Calculated properties

hafnium ditelluride (P6₃mc)
functional: r2SCAN+rVV10
average atomic basin volume of hafnium from Bader analysis: 14.8 Å³
average atomic basin volume of tellurium from Bader analysis: 39.6 Å³